With r2SCAN meta-GGA, we obtain for Ba₃NiPuO₆ (R-3c) (remark: the magnetic order is undecided) a magnetic moment per atom of 0.5 μB per atom.

With r2SCAN meta-GGA, we obtain for LuFe2B6 (Immm) a magnetic moment per atom of 0.0 μB per atom.

With r2SCAN meta-GGA, we obtain for Rb2YF5 (Cmcm) a magnetic moment per atom of 0.0 μB per atom.

With DFT (PBE), we obtain for Mg₂MoO₄Br₂ (Amm2) a magnetic moment per atom of 0.0 μB per atom.

With r²SCAN+rVV10, we obtain for K₂BaCrCl₆ (P-1) a magnetic moment per atom of 0.0 μB per atom.